DFT results

- Ca3Ni2Ge3O12 (C2/c): Boltzmann equation in r2SCAN+U off-diagonal share of the phonon thermal conductivity at 300 K in an r2SCAN+U BTE calculation 20.55 %, average frequency-normalised phonon broadening at 300 K from r2SCAN+U Boltzmann transport calculations 1.75 %
- V2Ga4O9 (C2/c): Boltzmann equation in r2SCAN+U off-diagonal share of the phonon thermal conductivity at 300 K in an r2SCAN+U BTE calculation 10.09 %, average frequency-normalised phonon broadening at 300 K from r2SCAN+U Boltzmann transport calculations 2.15 %